Computed values

1. WS4 [P1]: r²SCAN+rVV10 net magnetization 0.00 Bohr magnetons per atom
2. Zr3NiRu2 [P4/mmm]: r2SCAN calculated E_g 0.00 eV
3. SrAgAsO4 [Cmcm], lattice fixed to that of CaAgAsO4: MACE-MPA-0+D3(BJ) (machine-learned potential) minimum optical phonon frequency ω_min at the Γ point (imaginary modes negative) -67.05 1/cm
4. Mg3NiO4 [Pm-3m]: SCAN+rVV10 net magnetization 0.00 Bohr magnetons per atom
5. MgMoSn4 [I4/mcm]: r2SCAN incompressibility 73 GPa
6. BaY2S4 [Cmcm], at 600 K: r²SCAN+rVV10 third-order force as a percentage of the second-order force for classical thermal displacements 26, percentage share of four-phonon interactions in the scattering of heat-conducting phonons 17, wave-like tunneling share of κ_L in percent 13
7. Tl2CdSiTe4 [I-42m]: r²SCAN+rVV10 average Bader charge of Tl 0.49 e, average Bader charge of Cd 0.60 e, average Bader charge of Si 0.83 e, average Bader charge of Te -0.60 e
8. YAlCO [P63mc], (10-10) face, half a layer of Al2O2 termination above YC: r2SCAN surface relaxation Δz of the outer Al atoms (relative to the slab center, outward positive) -0.52 Å, surface relaxation Δz of the outer O atoms (relative to the slab center, outward positive) -0.12 Å
9. AgNO3 [R3c], Ca on Ag's site, in equilibrium with the phases into which the crystal would decompose: r²SCAN with HSE06 band edges (remark: further charges may be stable) E_form (E_F at midgap) 1.06 eV
10. rock-salt NaCl [Fm-3m]: r2SCAN maximum polar LO phonon wavenumber 262 1/cm [experimental value: zone-centre LO phonon 264 cm⁻¹ (rock-salt, single crystal, from assignment of second-order Raman spectra)]
11. Mo3Fe [Cmmm]: r2SCAN wavelength of the reflectance dip 440 nm, reflectivity at the bottom of the spectral dip 57 %
12. CoTe2O5 [Pnma]: r²SCAN+U average electron effective mass 1.60 m₀
13. Sr3MgPtO6 [R-3c], F on O's site: r²SCAN with HSE06 band edges number of unpaired spins in charge state +1 0.00, number of unpaired spins in charge state 0 1, number of unpaired spins in charge state -1 0.00
14. Ga4Al2N3P3 [C222]: PBEsol minimum optical phonon frequency ω_min at the Γ point (imaginary modes negative) 115.3 1/cm
15. AgAsTeO6 [P-31c]: r2SCAN shear elastic modulus 33 GPa, modulus of elasticity in tension 88 GPa
16. Ti4CuAl3 [P3m1], In substituting for Al (next to 9 Al and 3 Cu), 1 in 12: GAM D(E) averaged from about 0.4 eV below to about 0.4 eV above E_F 0.914 states/eV per atom
17. Li2RuIn [F-43m]: HSE06 incompressibility 81 GPa
18. Ta [Im-3m]: r²SCANh C33 282 GPa, C44 82.9 GPa, C66 82.9 GPa [experimental value: C44 81.8 GPa (single crystal, 298 K)]
19. CsTl3F6 [P21/c]: r2SCAN V_zz(Cs) -11.9 ×10²¹ V/m², electric field gradient asymmetry η at the cesium nucleus 0.39, magnitude of e²qQ/h at the Cs site 0.983 MHz, highest NQR transition frequency for Cs 0.207 MHz
20. CaScAlSiO6 [C2], at 600 K: r2SCAN phononic part of the thermal conductivity 3.4 W m⁻¹ K⁻¹, lattice thermal conductivity κ_pure of isotopically pure material 3.4 W m⁻¹ K⁻¹, lattice contribution to the thermal conductivity with 100 nm grains 3.0 W m⁻¹ K⁻¹, lattice thermal diffusivity α_L 1.1 mm²/s, constant-volume heat capacity 3.15 MJ/(m³ K), heat-capacity-weighted anharmonic phonon linewidth as a percentage of frequency 3.2
21. Ca3Ni4Si4 [I-43m], (110) face, CaNi2Si2 termination above Ni and, on the other side, Ni termination above Si: r2SCAN average surface energy 1.30 J/m^2, mean tensile surface stress averaged over in-plane directions 0.8 N/m
22. ErPtZn [Pnma]: r2SCAN ε″ (interband, 0.5 eV) 63, ε″ (interband, 0.75 eV) 46, ε″ (interband, 1 eV) 38, ε″ (interband, 1.25 eV) 36, ε″ (interband, 1.5 eV) 26, ε″ (interband, 2 eV) 12
23. pyrite-type MgSe2 [Pa-3], F on Se's site: r²SCAN with HSE06 band edges (remark: further charges may be stable) trap level E_t − E_v (0/1-) 0.95 eV, trap depth E_c − E_t (0/1-) 1.69 eV
24. NbNi4Zn [F-43m]: r2SCAN reflectance (λ = 450 nm) 61 %, reflectance (λ = 550 nm) 57 %, reflectance (λ = 633 nm) 55 %, reflectance (λ = 650 nm) 57 %